Calculated properties

compound	space group	functional	energy gap Eg from HSE06 with spin-orbit interaction [eV]	E_inv (HSE06, negative for inverted bands) [eV]	HSE06 topological band gap [eV]
rhombohedral Bi₂TeSe₂	R-3m	HSE06 with spin-orbit coupling	0.26	-0.49	0.26